Computed values

Task: estimate the r²SCAN with HSE06 band edges result for La on Sr's site in Sr(NO3)2 [Pa-3] (remark: further charges may be stable).
Answer: (-1/+1) charge transition level above the VBM 4.48 eV and (-1/+1) charge transition level below the CBM 1.40 eV